| Formula | Theory | Remark | Result | experimental value |
|---|---|---|---|---|
| Si(110) (Fd-3m)/SiGe(110) (F-43m) interface, fit 2 | r2SCAN+rVV10 with HSE06 band edges | this method missed its lab check | valence band lineup (Si measured from SiGe) -0.44 eV; conduction band lineup (Si measured from SiGe) -0.33 eV | the interface of Si with Si0.5Ge0.5: valence band offset = 360 meV (Si0.5Ge0.5's edge is the higher, film, strained, on unstrained Si (y = 0), error 60 meV, in situ x-ray photoemission), conduction band offset = 165 meV, or 0.165 eV (Si0.5Ge0.5's edge is the higher, film, strain-symmetrized pseudomorphic superlattice, approximate, temperature-dependent I-V transport) |
| ZnTe(100) (F-43m)/CdSnAs<sub>2</sub>(100) (I-42d) interface, fit 3 | r2SCAN+rVV10 | not checked against measurements | valence band lineup (ZnTe measured from CdSnAs<sub>2</sub>) -0.34 eV; conduction band lineup (ZnTe measured from CdSnAs<sub>2</sub>) 1.24 eV | - |
| VFeSb(110) (F-43m)/CuInS<sub>2</sub>(110) (I-42d) interface | r2SCAN+rVV10 with HSE06 band edges | - | valence band lineup (VFeSb measured from CuInS<sub>2</sub>) 0.780 eV; conduction band lineup (VFeSb measured from CuInS<sub>2</sub>) 1.04 eV | - |
| MgGeP<sub>2</sub>(001) (I-42d)/ZnSe(100) (F-43m) interface | r2SCAN+rVV10 with dielectric-dependent hybrid r2SCAN band edges | not checked against measurements | valence band lineup (MgGeP<sub>2</sub> measured from ZnSe) 0.07 eV; conduction band lineup (MgGeP<sub>2</sub> measured from ZnSe) -0.41 eV | - |